{"compound": "Ti2MoMn3", "space_group": "P4/mmm", "system": "(110) surface, 4.2 Å film", "method": "PBEsol+DMFT", "γ [mJ/(mol K²)]": 70.32}
{"compound": "CuNiPd", "space_group": "I4mm", "method": "PBEsol+DMFT", "γ [mJ/(mol K²)]": 32.37}
{"compound": "RuVTa₂", "space_group": "P4/mmm", "method": "PBEsol+DMFT", "γ [mJ/(mol K²)]": 4.844}
{"compound": "MoSrS₃", "space_group": "Pm3̄m", "method": "PBEsol+DMFT", "γ [mJ/(mol K²)]": 7.990}
{"compound": "PtCo₂", "space_group": "P3̄m1", "system": "-1% biaxial strain parallel to (0001)", "method": "PBEsol+DMFT", "γ [mJ/(mol K²)]": 45.42}
{"compound": "PdCu2Sn4", "space_group": "R-3m", "method": "PBEsol+DMFT", "γ [mJ/(mol K²)]": 5.943}
{"compound": "Hf4VN4", "space_group": "I4/m", "system": "(110) surface, 9.8 Å film", "method": "PBEsol+DMFT", "γ [mJ/(mol K²)]": 20.664}
{"compound": "V₂Ti₂CN₃", "space_group": "Cmmm", "method": "PBEsol+DMFT", "γ [mJ/(mol K²)]": 15.616}